Zn3SeTe2 (P63mc) was studied in WC, where its volume of the unit cell (Z = 2) equals 312.2 Å³. TaTi2S4Se2 (P-3m1) was studied in PBE+D3(BJ), where its volume of the unit cell equals 171.6 Å³ and its number of atoms in the cell equals 9.